Computed values

With r²SCAN, we obtain for AlTi$_4$N$_2$S (P$\bar{6}$m2) an interband ε$_2$ at 0.5 eV of 44, an interband ε$_2$ at 0.75 eV of 40, an interband ε$_2$ at 1 eV of 37, an interband ε$_2$ at 1.25 eV of 25, an interband ε$_2$ at 1.5 eV of 24 and an interband ε$_2$ at 2 eV of 20.
With r²SCAN, we obtain for Ag$_3$Zn$_2$In (Pmmn) an interband ε$_2$ at 3 eV of 9.6 and an interband ε$_2$ at 5 eV of 2.9.